Calculated properties

According to r²SCAN, LaRh₂GaSi [No. 129] has a worst-axis resistivity scaling figure of merit ρ0 × λ of 26.7 ×10⁻¹⁶ Ω m².

At the r2SCAN+U level, AlCrO₃ [No. 148] shows an occupation n_3d per Cr atom of 4.1, a normalized first moment of the occupied Cr 3d projected density of states about the VBM of -1.97 eV, an occupation n_3p per Al atom of 0.6, a normalized first moment of the occupied Al 3p projected density of states about the VBM of -4.60 eV, an occupation n_2p per O atom of 5.1 and a normalized first moment of the occupied O 2p projected density of states about the VBM of -3.44 eV.

According to r²SCAN, Mg₄AgAu₃ [No. 166] has an occupation n_4d per Ag atom of 9.9, an occupied Ag 4d band center relative to the Fermi level of -5.41 eV, an occupation n_5d per Au atom of 9.8 and an occupied Au 5d band center relative to the Fermi level of -5.09 eV.

According to r²SCAN, KTlTeO3 [P-3] has an energy above hull (E_hull) of 26 meV/atom, a cohesive energy of the solid of 3.58 eV per atom, a density of 5.58 g/cm3 and a DFT+SOC formation energy of -1.251 eV per atom.

At the PET-MAD-S 1.6 (machine-learned potential) level, La₂Au₂Cu [No. 12] shows a volume per atom of 24 Å³/atom.

According to r2SCAN+SOC, Pb3CdSeTe3 [Cm] (remark: doubtful: it includes the strain energy of another functional's geometry) has an E_form of -0.4 eV per atom.

At the r2SCAN+U level, CrVW₂O₈ [No. 65] shows a valence band edge splitting ΔEv between spin channels of 1.85 eV and an absolute difference between majority- and minority-spin CBM energies of 1.05 eV.

According to SevenNet-l3i5+D3(BJ) (machine-learned potential), cubic perovskite barium zirconate (under biaxial strain of -2% in the (110) plane) has a strain energy of 11.83 meV/atom and a mean in-plane stress σ∥ (positive = tensile) of -6.452 GPa.

According to r2SCAN+rVV10, a-Sn₁₄.₆In₁₁.₉W₆.₆O₆₆.₉ (remark: a learned potential made the glass; this method failed its lab check; its conductivities tend to be low) has a kAF (T = 600 K) of 0.775 W/(m·K).

According to r2SCAN+D3(BJ), C₄H₄BI₃N₂ [No. 2] (remark: doubtful) has a harmonic mean of the directional hole effective masses of 1.631 mₑ.

According to PBEsol, the Ti₃Ru₄Al(100) surface [No. 139] (10.7 Å thick film) has a WF of 4.6 eV.

At the r²SCAN level, CuSeF [No. 31] shows a DOS at the Fermi level of 0.30 per eV per atom.